First-principles data

formula  symmetry  functional  mean energy of a set of vacancies [eV]
Ca₂PdZn  P2₁/m  r2SCAN  1.05
Ni₂Pt  I4₁/amd  r2SCAN  1.18